[r2SCAN] monoclinic Au4Ga2Bi3 in C2/m, monoclinic: average Bader volume of Au = 24.3 Å^3, average Bader volume of Ga = 15.1 Å^3, average Bader volume of Bi = 25.3 Å^3
[r2SCAN+rVV10] monoclinic Rb2K3InBr6 in C2/m, monoclinic: average Bader volume of Rb = 29.0 Å^3, average Bader volume of K = 22.1 Å^3, average Bader volume of In = 33.4 Å^3, average Bader volume of Br = 46.9 Å^3
[r2SCAN] tetragonal Sc3Rh2Cu in P4/mmm, tetragonal: average Bader volume of Sc = 10.6 Å^3, average Bader volume of Rh = 23.7 Å^3, average Bader volume of Cu = 21.2 Å^3
[r2SCAN] RhPd in P3m1: average Bader volume of Rh = 14.0 Å^3, average Bader volume of Pd = 14.6 Å^3
[r2SCAN+rVV10] C12H20O4 in P21: average Bader volume of C = 7.1 Å^3, average Bader volume of H = 6.1 Å^3, average Bader volume of O = 14.1 Å^3
[r2SCAN+rVV10] monoclinic C17H18O4S in P21, monoclinic: average Bader volume of C = 10.2 Å^3, average Bader volume of H = 6.2 Å^3, average Bader volume of O = 16.9 Å^3, average Bader volume of S = 5.4 Å^3
[r2SCAN+rVV10] orthorhombic CuInPoSe in I212121, orthorhombic: average Bader volume of Cu = 17.0 Å^3, average Bader volume of In = 24.4 Å^3, average Bader volume of Po = 40.3 Å^3, average Bader volume of Se = 31.6 Å^3
[r2SCAN+rVV10] tetragonal Ba2Pt4Bi3Sb in P-4m2, tetragonal: average Bader volume of Ba = 26.2 Å^3, average Bader volume of Pt = 26.1 Å^3, average Bader volume of Bi = 24.9 Å^3, average Bader volume of Sb = 24.4 Å^3
[r2SCAN] orthorhombic CaFe2B6 in Immm, orthorhombic: average Bader volume of Ca = 11.3 Å^3, average Bader volume of Fe = 9.2 Å^3, average Bader volume of B = 8.4 Å^3
[r2SCAN+rVV10] monoclinic Tl3Sc2InSe6 in C2/m, monoclinic: average Bader volume of Tl = 29.3 Å^3, average Bader volume of Sc = 11.0 Å^3, average Bader volume of In = 16.7 Å^3, average Bader volume of Se = 31.2 Å^3
[r2SCAN] hexagonal LuNiP in P63/mmc, hexagonal: average Bader volume of Lu = 13.6 Å^3, average Bader volume of Ni = 14.4 Å^3, average Bader volume of P = 19.6 Å^3
[r2SCAN] tetragonal Mn2Ni9Bi in P4/mmm, tetragonal: average Bader volume of Mn = 10.2 Å^3, average Bader volume of Ni = 11.8 Å^3, average Bader volume of Bi = 17.8 Å^3
[r2SCAN+U] rhombohedral Cd4CrPaO8 in R3m, rhombohedral: average Bader volume of Cd = 15.0 Å^3, average Bader volume of Cr = 8.2 Å^3, average Bader volume of Pa = 19.4 Å^3, average Bader volume of O = 13.6 Å^3
[r2SCAN] Ca2Ni3Ir in R-3m: average Bader volume of Ca = 12.3 Å^3, average Bader volume of Ni = 15.5 Å^3, average Bader volume of Ir = 22.9 Å^3
[r2SCAN+U] Mg2CrTa2O8 in P-1: average Bader volume of Mg = 4.7 Å^3, average Bader volume of Cr = 10.2 Å^3, average Bader volume of Ta = 9.4 Å^3, average Bader volume of O = 13.7 Å^3
[r2SCAN] orthorhombic V5CoRu6 in Cmmm, orthorhombic: average Bader volume of V = 9.2 Å^3, average Bader volume of Co = 10.8 Å^3, average Bader volume of Ru = 17.1 Å^3
[r2SCAN+rVV10] rhombohedral CsYbS2 in R-3m, rhombohedral: average Bader volume of Cs = 34.6 Å^3, average Bader volume of Yb = 14.7 Å^3, average Bader volume of S = 31.3 Å^3
[r2SCAN] monoclinic MgPdCm2O6 in P21/c, monoclinic: average Bader volume of Mg = 4.4 Å^3, average Bader volume of Pd = 10.5 Å^3, mean atomic basin volume of curium from Bader analysis = 16.4 Å^3, average Bader volume of O = 12.0 Å^3
[r2SCAN] tetragonal Zr4Fe4Ge7 in I4/mmm, tetragonal: average Bader volume of Zr = 14.7 Å^3, average Bader volume of Fe = 12.1 Å^3, average Bader volume of Ge = 18.4 Å^3
[r2SCAN] monoclinic Cu2Ge2As3P in C2, monoclinic: average Bader volume of Cu = 15.1 Å^3, average Bader volume of Ge = 18.7 Å^3, average Bader volume of As = 24.7 Å^3, average Bader volume of P = 22.7 Å^3
[r2SCAN] rhombohedral Nb3Mn8Ga in R3m, rhombohedral: average Bader volume of Nb = 15.9 Å^3, average Bader volume of Mn = 13.4 Å^3, average Bader volume of Ga = 16.3 Å^3
[r2SCAN] monoclinic PbCdGeO5 in C2/c, monoclinic: average Bader volume of Pb = 13.4 Å^3, average Bader volume of Cd = 15.5 Å^3, average Bader volume of Ge = 8.1 Å^3, average Bader volume of O = 14.2 Å^3
[r2SCAN] hexagonal ErZnGa in P63/mmc, hexagonal: average Bader volume of Er = 16.7 Å^3, average Bader volume of Zn = 18.7 Å^3, average Bader volume of Ga = 22.8 Å^3
[r2SCAN+U] trigonal TbCrTeO6 in P-31c, trigonal: average Bader volume of Tb = 14.3 Å^3, average Bader volume of Cr = 7.7 Å^3, average Bader volume of Te = 8.4 Å^3, average Bader volume of O = 13.5 Å^3
[r2SCAN] tetragonal RhIr4 in I4/m, tetragonal: average Bader volume of Rh = 12.8 Å^3, average Bader volume of Ir = 14.4 Å^3
[r2SCAN] tetragonal La2Cu3Zn4Ga in P-4m2, tetragonal: average Bader volume of La = 22.5 Å^3, average Bader volume of Cu = 17.5 Å^3, average Bader volume of Zn = 17.1 Å^3, average Bader volume of Ga = 19.1 Å^3
[r2SCAN] cubic Y2AgIn in Fm-3m, cubic: average Bader volume of Y = 17.8 Å^3, average Bader volume of Ag = 30.1 Å^3, average Bader volume of In = 36.0 Å^3
[r2SCAN] HfNiIrSn in F-43m: average Bader volume of Hf = 12.7 Å^3, average Bader volume of Ni = 13.6 Å^3, average Bader volume of Ir = 22.0 Å^3, average Bader volume of Sn = 16.9 Å^3
[r2SCAN] orthorhombic NiHf8Te6 in Pmmn, orthorhombic: average Bader volume of Ni = 21.0 Å^3, average Bader volume of Hf = 17.3 Å^3, average Bader volume of Te = 35.6 Å^3
[r2SCAN] trigonal Rb3NaBe2H8 in P-3m1, trigonal: average Bader volume of Rb = 27.6 Å^3, average Bader volume of Na = 9.8 Å^3, average Bader volume of Be = 2.2 Å^3, average Bader volume of H = 14.4 Å^3
[r2SCAN] tetragonal V4CrPt5 in P4/mmm, tetragonal: average Bader volume of V = 9.8 Å^3, average Bader volume of Cr = 10.5 Å^3, average Bader volume of Pt = 18.6 Å^3
[r2SCAN+rVV10] triclinic Na2CuAuBr6 in P1, triclinic: average Bader volume of Na = 10.1 Å^3, average Bader volume of Cu = 13.2 Å^3, average Bader volume of Au = 21.0 Å^3, average Bader volume of Br = 36.2 Å^3